With MACE-MPA-0 (machine-learned potential), we obtain for BaNiSn2 (R-3m) an isotropic shear modulus μ (Hill approximation) of 26.19 GPa, a Young's modulus (Voigt–Reuss–Hill average) of 66.00 GPa, an elastic stiffness coefficient c11 of 90.65 GPa, an elastic stiffness coefficient c12 of 25.16 GPa, an elastic stiffness coefficient c13 of 32.03 GPa and an elastic stiffness coefficient c33 of 58.75 GPa.
Calculations on monoclinic calcium iridium boride (Ca3Ir2B) (C2/c, No. 15) with r2SCAN yield a DOS at the Fermi level (SOC included) of 0.39 per eV per atom and an atomization energy per atom with SOC of 4.70 eV atom⁻¹.